Calculated properties

Within DFT-r2SCAN, La₂Ir₃AuGe₄ (space group P4̄m2, no. 115) is found to have an average QTAIM charge of La of 1.63 e, an average QTAIM charge of Ir of -1.16 e, an average QTAIM charge of Au of -0.66 e and an average QTAIM charge of Ge of 0.22 e.
Ca₂ScTaN₄ (space group P2/m, no. 10) was studied in DFT-r2SCAN, where its V_zz(Sc) equals 1.63 ×10²¹ V/m², its Sc-site field-gradient asymmetry parameter equals 0.07, its Sc quadrupolar coupling constant C_Q (absolute value) equals 8.69 MHz, its max. NQR freq. (Sc) equals 1.86 MHz, its V_zz(Ta) equals -21.5 ×10²¹ V/m² and its Ta-site field-gradient asymmetry parameter equals 0.26.